Computed values

Compound	Symmetry	Functional	Result	experiment
K4V2O5S2	No. 12	DFT (r2SCAN)	E above hull 10 meV atom⁻¹; cohesive energy 4.68 eV atom⁻¹; density ρ 2.48 g/cm³	-
C10H6O6	No. 15	r²SCAN+rVV10	E above hull 250 meV atom⁻¹; cohesive energy 5.39 eV atom⁻¹; density ρ 1.74 g/cm³	-
FeMo2S4	C2/c	DFT (r2SCAN)	E above hull 69 meV atom⁻¹; cohesive energy 4.73 eV atom⁻¹; density ρ 5.42 g/cm³	-
RbSb3Se5	No. 62	r²SCAN+rVV10	E above hull 22 meV atom⁻¹; cohesive energy 3.03 eV atom⁻¹; density ρ 5.09 g/cm³; DFT+SOC formation energy -0.501 eV atom⁻¹	-
CsNaAl2I8	No. 147	r²SCAN+rVV10	E above hull 1 meV atom⁻¹; cohesive energy 2.85 eV atom⁻¹; density ρ 4.12 g/cm³; DFT+SOC formation energy -1.081 eV atom⁻¹	-
Rb2NaTiCl6	No. 71	r²SCAN+U+rVV10	E above hull 0.0 meV atom⁻¹; density ρ 2.86 g/cm³	-
C8H7ClO	No. 19	r²SCAN+rVV10	E above hull 198 meV atom⁻¹; cohesive energy 5.00 eV atom⁻¹; density ρ 1.49 g/cm³	-
NiAl2O4	P4122	r²SCAN+U	E above hull 0.0 meV atom⁻¹; density ρ 4.52 g/cm³	NiAl2O4 (spinel, Fd-3m): density 4.5 g/cm³ (X-ray density)
InPO4·H2O	No. 2	DFT (r2SCAN)	E above hull 0.0 meV atom⁻¹; cohesive energy 4.60 eV atom⁻¹; density ρ 4.07 g/cm³	density 4.088 g/cm³ (triclinic, calculated from X-ray cell)
Cs4PoO5	I4	DFT (r2SCAN)	E above hull 0.0 meV atom⁻¹; cohesive energy 3.25 eV atom⁻¹; density ρ 5.52 g/cm³; DFT+SOC formation energy -1.276 eV atom⁻¹	-
BaSrMnSe3	Cmcm	r²SCAN+rVV10	E above hull 41 meV atom⁻¹; cohesive energy 4.50 eV atom⁻¹; density ρ 4.83 g/cm³	-
Mg2Ga2Se4S	No. 164	r²SCAN+rVV10	E above hull 21 meV atom⁻¹; cohesive energy 3.70 eV atom⁻¹; density ρ 4.40 g/cm³	-
Rb2Sr2NpS6	C2/m	r²SCAN+rVV10	E above hull 99 meV atom⁻¹; cohesive energy 4.39 eV atom⁻¹; density ρ 3.74 g/cm³; DFT+SOC formation energy -1.779 eV atom⁻¹	-
MgHgSi2As4	No. 82	DFT (r2SCAN)	E above hull 17 meV atom⁻¹; cohesive energy 3.11 eV atom⁻¹; density ρ 5.09 g/cm³; DFT+SOC formation energy -0.244 eV atom⁻¹	-
C15H19NO2	No. 2	r²SCAN+rVV10	E above hull 165 meV atom⁻¹; cohesive energy 4.76 eV atom⁻¹; density ρ 1.41 g/cm³	-
KSrCrBr6	No. 163	r²SCAN+U+rVV10	E above hull 62 meV atom⁻¹; density ρ 3.63 g/cm³	-
MnCr2F8	No. 121	r²SCAN+U	E above hull 42 meV atom⁻¹; density ρ 4.21 g/cm³	-
RbBaUI6	P-31c	r²SCAN+U	E above hull 33 meV atom⁻¹; density ρ 4.16 g/cm³	-
Rb2LaCeSe4	No. 10	r²SCAN+rVV10	E above hull 0.0 meV atom⁻¹; cohesive energy 4.68 eV atom⁻¹; density ρ 4.78 g/cm³	-
SbCNS3F6	No. 2	r²SCAN+rVV10	E above hull 87 meV atom⁻¹; cohesive energy 3.88 eV atom⁻¹; density ρ 3.24 g/cm³; DFT+SOC formation energy -1.389 eV atom⁻¹	-
C12H8Cl2N2O4S	No. 2	r²SCAN+rVV10	E above hull 424 meV atom⁻¹; cohesive energy 4.91 eV atom⁻¹; density ρ 1.71 g/cm³	-
CaIr(BO3)2	No. 148	DFT (r2SCAN)	E above hull 91 meV atom⁻¹; cohesive energy 6.11 eV atom⁻¹; density ρ 5.48 g/cm³; DFT+SOC formation energy -2.263 eV atom⁻¹; E_coh (SOC) 6.05 eV atom⁻¹	-
BaGeRuO5	No. 15	DFT (r2SCAN)	E above hull 56 meV atom⁻¹; cohesive energy 5.26 eV atom⁻¹; density ρ 5.93 g/cm³	-
ScGaMoO6	No. 102	DFT (r2SCAN)	E above hull 87 meV atom⁻¹; cohesive energy 5.81 eV atom⁻¹; density ρ 5.14 g/cm³	-